Simulation summary

Within HSE06, the complex formed by a zinc-on-gallium antisite and a nitrogen substitutional on oxygen in monoclinic InGaZnO4 (P2/m) (an ordered alloy) (remark: the host may rearrange around N_O–Zn_Ga(+4); N_O–Zn_Ga(+4) may not be converged; N_O–Zn_Ga(+3) may not be converged) is found to have a trap level Et − Ev (3+/4+) of 0.58 eV and a trap depth Ec − Et (3+/4+) of 2.40 eV.
tetragonal Sr2RhCu3Sb4 (P-4m2) was studied in r2SCAN, where its total DOS at the Fermi energy calculated with SOC equals 0.36 per eV per atom.